Simulation summary

* barium gallium tin hydride BaGaSnH [P3m1, no. 156]: PET-OMAD-S (machine-learned potential) elastic constant C44 30.53 GPa, Poisson's ratio (Hill average) 0.229, longitudinal speed of sound in a polycrystal 3.565 km/s, transverse speed of sound in a polycrystal 2.113 km/s, elastic Debye temperature 244.4 K